DFT results

Formula, Space group, Case, experiment, Functional, Harmonic heat capacity C_V at 298 K (r2SCAN) [J/(mol K)]
cubic copper silicide (Cu8Si), Fm-3m, -, -, "r²SCAN, harmonic, at constant volume", 210.6
Y5SbTe4, I4/m, element: Te, -, "r²SCAN+rVV10, harmonic, at constant volume", 242
perovskite NaSbO3, -, -, -, "r²SCAN, harmonic, at constant volume", 96.0
rhombohedral barium carbide (BaC2), R-3m, -, BaC2 (I4/mmm): heat capacity = 63.9 J/(mol K) (298.15 K), "r²SCAN, harmonic, at constant volume", 62.1
monoclinic strontium indium oxide (SrIn2O4), P21/c, element: O, -, "r²SCAN, harmonic, at constant volume", 144.2
monoclinic intermetallic Sc2PtSn, P21/m, -, -, "r²SCAN+rVV10, harmonic, at constant volume", 94.8
CuGeAsS, R3m, -, -, "r²SCAN, harmonic, at constant volume", 91.6
Ti4GaC2, Cmcm, -, -, "r²SCAN, harmonic, at constant volume", 137.9
tetragonal CuLaOSe, P4/nmm, element: Cu, -, "r²SCAN, harmonic, at constant volume", 91.6
Li7Mg2, P-31m, -, -, "r²SCAN, harmonic, at constant volume", 202.5
HfCu6Si2, P4/mmm, -, -, "r²SCAN, harmonic, at constant volume", 205.2
C15b Ni4MgGd, -, -, -, "r²SCAN, harmonic, at constant volume", 139.8
Y3Se2S2, C2/m, -, -, "r²SCAN, harmonic, at constant volume", 163.8
BaSrO2, R-3m, -, -, "r²SCAN, harmonic, at constant volume", 92.0
Ac4Bi2MgO4, I4/mmm, -, -, "r²SCAN, harmonic, at constant volume", 250
tetragonal tantalum cobalt boride (TaCo2B2), I4/mmm, -, -, "r²SCAN, harmonic, at constant volume", 95.0